Computed values

Within DFT (r2SCAN), MnFe2Ge3 in Cmmm (remark: other calculations of this phase find no net moment) is found to have a total magnetic moment per formula unit of 6.36 μ_B. Within DFT (r2SCAN), WIr2 in #62 is found to have a magnetic moment of 0.00 μB per formula unit. Within DFT (r2SCAN), Na3Sc4Ti2O8 in R-3m is found to have a total magnetic moment of 0.00 μB/formula unit. Mn3InGaAs4 in Pm was studied in r²SCAN+rVV10 (remark: the magnetic order is undecided), where its magnetic moment equals 11.01 μB per formula unit. Cs2Ce2USe6 in #12 was studied in r²SCAN+rVV10, where its magnetic moment equals 0.00 μB per formula unit. Sr3ZrV2O9 in C2 was studied in r²SCAN+U, where its total magnetic moment per formula unit equals 0.00 μB. Within r²SCAN+U, Li2CaTiO4 in Pmn21 is found to have a total spin moment per formula unit of 0.00 μB. Sc2FeAu in #123 was studied in DFT (r2SCAN), where its total magnetic moment equals 1.05 μB/formula unit. Within r²SCAN+rVV10, Sr2MnTeO6 in #87 (remark: not the ground state) is found to have a magnetic moment per formula unit of 5.0 μB. A-site-ordered perovskite NaCu3V4O12 was studied in DFT (r2SCAN), where its net moment equals 0.00 μB/formula unit. CuCdGaS3 in #20 was studied in r²SCAN+rVV10, where its total spin moment equals 0.00 μB/formula unit. NiSeO3 in Pnma was studied in DFT (r2SCAN), where its magnetic moment equals 0.00 μB/formula unit. RaPtI6 in #84 was studied in r²SCAN+rVV10, where its total magnetic moment equals 0.00 μB/formula unit. Within r²SCAN+rVV10, L12 PtAu3 is found to have a net magnetic moment of 0.00 μB per formula unit. CsAu in #142 was studied in DFT (r2SCAN), where its magnetic moment per formula unit equals 0.00 μB. La3Au5Si2 in Cm was studied in DFT (r2SCAN), where its magnetic moment equals 0.00 μB per formula unit. Within vdW-DF2, Mn3CoNi12 in #123 is found to have a total spin moment of 17.69 μB per formula unit. Within rev-vdW-DF2, Cs2AgInCl6 double perovskite in Fm-3m is found to have a net magnetic moment of 0.00 μB per formula unit. Within rev-vdW-DF2, VOCl in #59 (remark: other calculations of this phase find no net moment) is found to have a net moment of 2.00 μB/formula unit. Within hybrid DFT (HSE06), LiCuZnTe2 in #156 is found to have a net moment per formula unit of 0.00 μB. Within DFT (r2SCAN), TiTa2C2 in #166 is found to have a M_tot of 0.00 μB per formula unit. Within DFT-LDA, FeCoNi in #107 is found to have a magnetic moment of 4.79 μB/formula unit. Cs2Cu2CrTe4 in #12 was studied in AM05, where its net moment per formula unit equals 2.84 μB. Within rVV10, Fe7Cu in #225 (remark: another spin order may be lower) is found to have a total magnetic moment per formula unit of 17.25 μB. Within DFT (r2SCAN), Ni3In2Sn in Pmma is found to have a magnetic moment of 0.00 μB/formula unit. Within DFT (PBE), Pr2Zn17 in #166 (remark: 4f moments left out) is found to have a total spin moment of 0.00 μB per formula unit. Within DFT (r2SCAN), clinopyroxene MgGeO3 is found to have a net moment of 0.00 μB/formula unit. LaV2CP2 in #123 was studied in DFT (r2SCAN), where its total spin moment per formula unit equals 0.00 μB. Within DFT (r2SCAN), FeRhSi in #62 is found to have a net moment per formula unit of 0.00 μB. RhNi2Sn in #123 was studied in PBEsol+SOC, where its magnetic moment equals 0.48 μB per formula unit. Na2AsS2Cl in #7 was studied in rev-vdW-DF2, where its total magnetic moment equals 0.00 μB per formula unit. Gd3NbO7 in Pnma was studied in DFT (r2SCAN), where its total spin moment per formula unit equals 0.00 μB.